Q: What does r2SCAN with HSE06 band edges give for S on F's site in perovskite KMgF3 (space group Pm-3m) (remark: further charges may be stable)?
A: The charge-state transition level (+3/+2) under the CBM is 8.29 eV, the charge-state transition level (+2/+1) referenced to the VBM is 1.70 eV, the charge-state transition level (+2/+1) under the CBM is 7.91 eV, the charge-state transition level (+1/0) referenced to the VBM is 2.99 eV and the charge-state transition level (+1/0) under the CBM is 6.61 eV.

Q: What does r2SCAN+rVV10 with HSE06 band edges give for a Mg antisite on the Ba site in BaMg₂P₂ (space group P3̄m1) (remark: further charges may be stable)?
A: The charge-state transition level (+2/0) under the CBM is 1.72 eV.

Task: estimate the r2SCAN+rVV10 with HSE06 band edges result for a S dopant on a F site in CH₁₀AlFN₂O₆P₂ (space group Cmcm).
Answer: charge-state transition level (+3/+2) under the CBM 6.94 eV, charge-state transition level (+2/+1) referenced to the VBM 1.08 eV, charge-state transition level (+2/+1) under the CBM 6.26 eV, charge-state transition level (+1/0) referenced to the VBM 2.03 eV and charge-state transition level (+1/0) under the CBM 5.31 eV

Q: What does r2SCAN with HSE06 band edges give for a F dopant on an O site in BaV₈O₂₁ (space group P1̄) (atomic position 2i: 0.32, 0.69, 0.74) (remark: further charges may be stable)?
A: The charge-state transition level (+1/0) under the CBM is 0.05 eV.

Q: What does r2SCAN with HSE06 band edges give for a N dopant on a S site in zinc-blende magnesium monosulfide (remark: further charges may be stable)?
A: The charge-state transition level (+2/0) under the CBM is 3.95 eV, the charge-state transition level (0/-1) referenced to the VBM is 1.41 eV and the charge-state transition level (0/-1) under the CBM is 3.11 eV.